Simulation summary

Within PBEsol, TiNbO4 (space group I-4m2) is found to have a conventional cell volume of 145.6 Å³, a number of formula units Z of 2 and a volume per atom of 12.13 Å³.

LiVSe2 (space group P-3m1) was studied in r2SCAN+rVV10, where its unit cell volume (Z = 1) equals 73.16 Å³ and its volume per atom equals 18.29 Å³.

CdHg2ZnTe3S (space group Cm) was studied in rev-vdW-DF2, where its unit cell volume equals 515.2 Å³ and its number of formula units Z equals 2.

Pb3Zr2TiO9 (space group Amm2) was studied in MACE-MPA-0 (machine-learned potential), where its unit cell volume equals 435.2 Å³ and its number of atoms in the cell equals 30.

Within r2SCAN, Ag3SbO4 (space group C222_1) is found to have a unit-cell volume (64 atoms) of 887.7 Å³ and a volume per atom of 13.87 Å³.

Hf3TaRh4 (space group Cm) was studied in PBEsol, where its conventional cell volume (16 atoms) equals 269.6 Å³.

RuCu3 (space group Pmmm) was studied in WC, where its cell volume (4 atoms) equals 48.55 Å³.

Pd3IBr5 (space group P1) was studied in HSE06+D3, where its unit cell volume equals 241.8 Å³, its number of atoms in the cell equals 9 and its volume per atom equals 26.87 Å³.

Within r2SCAN, HfS (space group I41md) is found to have a unit cell volume of 136.9 Å³ and a number of atoms in the cell of 8.

Within r2SCAN, Sc6Ta3C8Br (space group P-31m) is found to have a unit-cell volume of 228.4 Å³ and a number of formula units Z of 1.

Within PBE, TiAgGa2 (space group I-4m2) is found to have a conventional cell volume (Z = 2) of 133.9 Å³.

Within r2SCAN+rVV10, PbBiO2Cl (space group I4mm) is found to have a volume of the conventional unit cell (10 atoms) of 190.9 Å³.

V16Se15I (space group Cm) was studied in r2SCAN, where its cell volume V (Z = 2) equals 1204 Å³.

Within LDA, Pd3Ag2AuO6 (space group P2/m) is found to have a conventional cell volume (Z = 1) of 157.2 Å³ and a volume per atom of 13.10 Å³.

LiPbSeI (space group R3m) was studied in PBEsol, where its unit cell volume (hexagonal axes) equals 330.8 Å³ and its number of atoms in the cell equals 12.

Co3NiSi8 (space group R-3m) was studied in PET-OMAD-S (machine-learned potential), where its unit cell volume (hexagonal axes, 36 atoms) equals 452.8 Å³.